Calculated properties

According to r²SCAN with spin-orbit coupling, Pb2Ac2O7 (Fd-3m) has a VBM spin splitting (r2SCAN) of 0.000 meV, a VBM k-linear spin-splitting strength (r2SCAN+SOC) of 0.00 eV Å, a relative weight of the Rashba component in the r2SCAN valence-band-edge spin texture of 0.00 %, a CB-edge spin splitting Δc from r2SCAN of 0.000 meV and a r2SCAN k-linear spin-splitting coefficient at the CBM of 0.00 eV Å.